Simulation summary

## K2ScV3F12 [R-3m]
r2SCAN+U results
E_above_hull: 35 meV/atom
density of states at the Fermi level: 0.14 per eV per atom
bare Sommerfeld coefficient: 5.9 mJ/(mol K²)
density: 2.87 g/cm3

## TaAl10 [Fd-3m]
r2SCAN results
E_above_hull: 63 meV/atom
atomisation energy per atom: 4.06 eV per atom
density of states at the Fermi level: 0.37 per eV per atom
bare Sommerfeld coefficient: 9.6 mJ/(mol K²)
density: 3.85 g/cm3
formation enthalpy with spin-orbit coupling: -0.070 eV per atom

## Ba2RuRhSi2 [P-4m2]
r2SCAN+rVV10 results
E_above_hull: 0.0 meV/atom
atomisation energy per atom: 5.17 eV per atom
density of states at the Fermi level: 0.45 per eV per atom
bare Sommerfeld coefficient: 6.42 mJ/(mol K²)
density: 5.32 g/cm3

## V2Zn2Ga [Cmcm]
r2SCAN results
E_above_hull: 53 meV/atom
atomisation energy per atom: 3.17 eV per atom
density of states at the Fermi level: 0.38 per eV per atom
bare Sommerfeld coefficient: 4.50 mJ/(mol K²)
density: 7.10 g/cm3